Simulation summary

At the r²SCAN+rVV10 level, C$_{5}$H$_{6}$AgClN$_{4}$O$_{6}$ (No. 2) shows an energy above hull of 538 meV/atom, a cohesive energy of 4.31 eV/atom and a density of 2.51 g/cm³.

At the DFT-r2SCAN level, Ba2Cu2HfS5 (C2/m) shows an energy above hull of 0.0 meV/atom, a cohesive energy of 4.96 eV/atom, a density of 5.53 g/cm³ and a formation energy with spin-orbit coupling of -1.662 eV/atom.

According to DFT-r2SCAN, Sr2CuO2(CO3) (I4/m) has an energy above hull of 23 meV/atom, a cohesive energy of 5.46 eV/atom and a density of 4.81 g/cm³.

According to r²SCAN+rVV10, Sb2OTe2 (C2/m) has an energy above hull of 50 meV/atom, a cohesive energy of 3.21 eV/atom, a density of 6.17 g/cm³ and a formation energy with spin-orbit coupling of -0.507 eV/atom.